Computed values

Formula, Symmetry, Case, Theory, Onset of strong absorption (10 per μm) [eV], Reflectance at 589 nm [%], Refractive index at 589 nm, Extinction coefficient at 589 nm, Refractive index at 193 nm, Extinction coefficient at 193 nm, measured
MnSn3O8, R-3m, -, hybrid DFT (HSE06), 3.847, 14.67, 2.241, 0.000, 2.284, 0.999, -
KAlSe2, I4/mcm, -1.2% biaxial strain in the (001) plane, revTPSS, 3.949, 17.63, 2.447, 0.000, 2.065, 2.127, -
monoclinic AgLaPbSe3, P21/m, -, PBE0, 3.413, 24.69, 2.975, 0.000, 1.697, 2.071, -
post-perovskite MgGeO3, Cmcm, "biaxial ε∥ = -2%, (100) plane", DFT-PBEsol, 4.572, 11.91, 2.054, 0.000, 2.319, 0.329, "unstrained MgGeO3 (phase not stated): refractive index = 1.755 (at 589 nm, middle principal value)"